We ran PET-OMat-S+D3(BJ) (machine-learned potential) on Cd3SSe2 (space group Cmc21) and found that its CdS–CdSe mixing energy (P63mc endmembers as reference) is 1.234 meV atom⁻¹.